{"compound": "Bi₂Pd₃S₆", "space_group": "C2/m", "method": "r2SCAN+rVV10", "cell volume [Å³]": 459.4, "number of atoms in the cell": 22}
{"compound": "CaZr₃ON₃", "space_group": "Pm-3m", "method": "r2SCAN", "volume of the unit cell (Z = 1) [Å³]": 98.88, "volume per atom [Å³]": 12.36}
{"compound": "Ir2SnPb3", "space_group": "Pn-3m", "method": "PET-MAD-S 1.6 (machine-learned potential)", "volume of the unit cell (12 atoms) [Å³]": 285.3}
{"compound": "LiCo2Si", "space_group": "Fm-3m", "method": "SCAN", "conventional cell volume (Z = 4) [Å³]": 156.4}
{"compound": "La₈Ge₃Te₄S", "space_group": "R-3m", "method": "r2SCAN+rVV10", "cell volume V (hexagonal axes) [Å³]": 1522, "number of atoms in the cell": 48, "volume per atom [Å³]": 31.71}
{"compound": "Co2Pd", "space_group": "I4/mmm", "method": "PBEsol", "unit-cell volume (Z = 2) [Å³]": 71.40}
{"compound": "Ga₄N₃Sb", "space_group": "P3m1", "method": "rev-vdW-DF2", "volume of the conventional unit cell (8 atoms) [Å³]": 123.7, "volume per atom [Å³]": 15.47}
{"compound": "Al₄Sb₃Bi", "space_group": "P-4m2", "method": "PET-OMAD-S (machine-learned potential)", "unit cell volume [Å³]": 238.5, "number of formula units Z": 1}
{"compound": "Li₃O", "space_group": "P-3m1", "method": "r2SCAN", "volume of the unit cell [Å³]": 81.28, "number of formula units Z": 2}
{"compound": "AgSnSb", "space_group": "P3m1", "method": "PBEsol", "unit cell volume [Å³]": 73.44, "number of atoms in the cell": 3}
{"compound": "Rb₂NaGaI₄", "space_group": "P2/m", "method": "HSE03", "unit cell volume (Z = 1) [Å³]": 345.6}
{"compound": "V₄MoIr₅", "space_group": "P4/mmm", "method": "PET-OMat-S (machine-learned potential)", "cell volume [Å³]": 141.2, "number of formula units Z": 1}
{"compound": "HfTiO₄", "space_group": "P2₁/c", "method": "PET-MAD-S 1.6 (machine-learned potential)", "unit cell volume (12 atoms) [Å³]": 137.4, "volume per atom [Å³]": 11.45}
{"compound": "Al₅NAs₄", "space_group": "Cm", "method": "PBEsol", "unit cell volume (Z = 2) [Å³]": 392.1, "volume per atom [Å³]": 19.60}
{"compound": "Pt₂ZnSn", "space_group": "F-43m", "method": "PET-OMAD-S (machine-learned potential)", "unit cell volume [Å³]": 258.6, "number of formula units Z": 4, "volume per atom [Å³]": 16.16}
{"compound": "FeRuAl2", "space_group": "Fm-3m", "method": "LDA", "volume of the conventional unit cell (Z = 4) [Å³]": 194.2}
{"compound": "La₂AgAl₂", "space_group": "C2/m", "method": "r2SCAN", "unit cell volume [Å³]": 504.2, "number of formula units Z": 4, "volume per atom [Å³]": 25.21}
{"compound": "SrCa3Ge4", "space_group": "Cm", "method": "r2SCAN", "cell volume V (16 atoms) [Å³]": 411.3}
{"compound": "YTiTaO₆", "space_group": "P312", "method": "r2SCAN", "unit cell volume (Z = 1) [Å³]": 112.0}
{"compound": "alpha-Ti", "space_group": "P63/mmc", "method": "PW91", "volume of the unit cell [Å³]": 34.57, "number of atoms in the cell": 2}
{"compound": "HfZrV4H8", "space_group": "I-4", "method": "optB86b-vdW", "volume of the unit cell [Å³]": 228.6, "number of formula units Z": 2}
{"compound": "NaCuAl₂S₄", "space_group": "Pmn2₁", "method": "r2SCAN", "unit cell volume [Å³]": 327.8, "number of formula units Z": 2}
{"compound": "GeSi2C2Sn", "space_group": "I-4m2", "method": "PET-MAD-S 1.6 (machine-learned potential)", "unit-cell volume (12 atoms) [Å³]": 183.3}
{"compound": "In4SiCS2", "space_group": "I-42m", "method": "PET-OMAD-S+D3(BJ) (machine-learned potential)", "unit cell volume [Å³]": 365.9, "number of atoms in the cell": 16}
{"compound": "C₅FeO₅", "space_group": "C2/c", "method": "PET-OMAD-S+D3(BJ) (machine-learned potential)", "unit cell volume (Z = 4) [Å³]": 679.0}
{"compound": "KCdSbBr₆", "space_group": "P312", "method": "PBEsol+D3(BJ)", "volume of the unit cell [Å³]": 291.9, "number of atoms in the cell": 9}
{"compound": "TaO₂F", "space_group": "P-4m2", "method": "HSE06", "unit cell volume (4 atoms) [Å³]": 59.20}
{"compound": "TiGe₂O₆", "space_group": "C2/c", "method": "r2SCAN", "unit cell volume (36 atoms) [Å³]": 463.0}
{"compound": "YCu₂Te₃", "space_group": "C2/m", "method": "r2SCAN", "conventional cell volume (Z = 4) [Å³]": 661.7}
{"compound": "stannite Cu₂ZnSiTe₄", "space_group": "I-42m", "method": "r2SCAN", "cell volume V [Å³]": 425.4, "number of formula units Z": 2, "volume per atom [Å³]": 26.59}
{"compound": "CaLa₂In₃Te₆", "space_group": "C2/m", "method": "r2SCAN+rVV10", "unit-cell volume [Å³]": 828.0, "number of atoms in the cell": 24}
{"compound": "CoInF₆", "space_group": "P-1", "method": "r2SCAN+U", "cell volume [Å³]": 104.6, "number of formula units Z": 1}